DFT results

MgSc2SnO6 (P-6m2, No. 187) was studied in DFT-r2SCAN, where its energy of formation equals -2.92 eV per atom. Ca2Ni4SnSb3 (P-4m2, No. 115) was studied in DFT-r2SCAN, where its states at the Fermi level equals 0.50 per eV per atom. ordered Mg0.8Zn0.2Cu (P4/mmm, No. 123) was studied in DFT-r2SCAN, where its mean Bader charge (Mg) equals 1.56 e, its mean Bader charge (Cu) equals -1.26 e and its mean Bader charge (Zn) equals 0.06 e. monoclinic cobalt monogermanide (C2/m, No. 12) was studied in DFT-r2SCAN, where its mean Bader charge (Co) equals -0.16 e and its mean Bader charge (Ge) equals 0.16 e. ordered Rb0.5K0.5TlI2 (P2/m, No. 10) was studied in r²SCAN+rVV10, where its nearest neighbours (Tl–I) equals 3.48 Å, its nearest neighbours (K–I) equals 3.53 Å and its nearest neighbours (Rb–I) equals 3.58 Å. Cd3TeS2 (Cc) was studied in DFT-r2SCAN, where its net moment equals 0.00 μB per atom. pseudo-hollandite TlCr5Se8 was studied in OFR2, where its spin moment of Cr equals 2.69 μB. Within SOGGA, PbCdSe2 (I-42d, No. 122) is found to have a volume of 32.9 Å³ per atom. Within BLYP, LiCuGa2Se4 (I-42m, No. 121) (remark: doubtful: it includes the strain energy of another functional's geometry) is found to have an energy of formation of -0.71 eV per atom. KBa4F10 (I4/m) was studied in DFT-r2SCAN, where its computed band gap equals 0.00 eV. MgB2GeO6 (R-3, No. 148) was studied in r²SCAN+rVV10, where its volume equals 8.6 Å³ per atom. Within HSE06 + spin-orbit coupling, p-type carriers in rhombohedral sodium metaniobate (R3c, No. 161) is found to have a Seebeck coefficient at 900 K (doping 1e+18 per cm³) of 891 μV/K, a Seebeck coefficient at 900 K (doping 1e+19 per cm³) of 693 μV/K, a Seebeck coefficient at 900 K (doping 1e+20 per cm³) of 494 μV/K and a Seebeck coefficient at 900 K (doping 1e+21 per cm³) of 294 μV/K. TlSmS2 (R-3m, No. 166) was studied in a fit to the RPA's screening (on r²SCAN's bands), where its inverse range of the screening equals 1.22 Å⁻¹. TiTa4W (C2/m, No. 12) was studied in DFT-r2SCAN, where its computed band gap with spin-orbit coupling equals 0.00 eV. Within DFT-r2SCAN, Ta3B2 (P4/mbm, No. 127) is found to have a resistivity from phonons at 300 K (in the basal plane) of 11.36 μΩ cm, a resistivity from phonons at 300 K (along c) of 6.665 μΩ cm, an electron-phonon coupling constant λ of 0.206 and an electrons' mean free path at 300 K of 17.45 nm. Within DFT-HSE06, K3B5O8(OH)2 (Fdd2) is found to have a computed least direct gap of 6.70 eV and a computed band gap with spin-orbit coupling of 6.69 eV. AuVSe2 (P6_3/mmc, No. 194) was studied in r²SCAN shifted to the HSE06 gap, where its refractive index at long wavelengths equals 3.50, its electronic permittivity equals 12.2, its refractive index at 589 nm equals 2.95, its birefringence at long wavelengths equals 0.229, its birefringence at 589 nm equals 1.158 and its onset of direct absorption at 1 per μm equals 1.55 eV. Within r²SCAN+U+rVV10, FrTi2Cl7 (P2_1/m, No. 11) is found to have an energy of formation of -2.02 eV per atom. Within DFT-r2SCAN, Sr3MoO6 (C2/m, No. 12) is found to have a mean Bader basin volume (Sr) of 16.9 Å³, a mean Bader basin volume (Mo) of 8.4 Å³ and a mean Bader basin volume (O) of 14.8 Å³. Within DFT-HSE06, YCrTeO6 (P-31c, No. 163) is found to have an electronic permittivity of 3.79, a refractive index of 1.95, a birefringence of 0.154, a reflectance below the gap of 0.103 and an electronic polarisability of 12.7 Å³ per formula unit. Within DFT-r2SCAN, Ti2Au2CuZnAl2 (P-4m2) (on the lattice of Sc2Au2CuZnAl2) is found to have a mean distance to the nearest neighbour of 2.759 Å and a mean distance from the Ti site to its 8 nearest neighbours of 2.776 Å. Within DFT-r2SCAN, Y3Pt2Au (P4/mmm, No. 123) is found to have a resistivity times mean free path along worst axis of 14.1 ×10⁻¹⁶ Ω m². The (1 0 0) surface of DyB2C2 (P4/mbm, No. 127) (a half-occupied layer of Dy termination above B) was studied in DFT-r2SCAN, where its tensile surface stress averaged over directions equals 0.1 N/m. Within PET-MAD-S 1.6 (machine-learned potential), YRhC2 (Amm2, No. 38) (-1% uniaxial strain along [010]) is found to have a volume of 13.3 Å³ per atom.